crystal  symmetry  case  theory  mean electron effective mass [electron masses]
chalcopyrite cadmium silicon diarsenide  -  biaxially strained by -1.5% in the (100) plane  DFT (PBEsol)  0.05
ordered Rb0.4K0.6F  C2/m, #12  -  DFT (r2SCAN)  0.55
Bi2PrO4Cl  P4/mmm, #123  -  DFT (r2SCAN)  0.31
FrTlS  Pnma  -  r2SCAN+rVV10  0.45
RbAg3CdC6N6  P312, #149  -  DFT (r2SCAN)  0.70
SnGe2Se3  P3m1, #156  -  r2SCAN+rVV10  0.24
Al2C3N6  R-3c, #167  -  DFT-LDA  1.01
HfAgRbTe3  P2_1/m, #11  -  r2SCAN+rVV10  0.61
RhTlK2F6  Fm-3m, #225  -  DFT (r2SCAN)  1.30
AlInTe3  Cc, #9  -  r2SCAN+rVV10  0.30
NbAgNa2S4  I-42m, #121  -  DFT (r2SCAN)  1.80
C22H12S2  P1, #1  -  r2SCAN+rVV10  4.90
SnZn2GeAs4  I-4, #82  -  DFT (r2SCAN)  0.04
Np2LiRb2Se6  C2/m, #12  -  r2SCAN+rVV10  3.50
Pb4GeS5  I4  -  r2SCAN+rVV10  0.27
C5FeO5  C2/c  -  mBEEF  3.73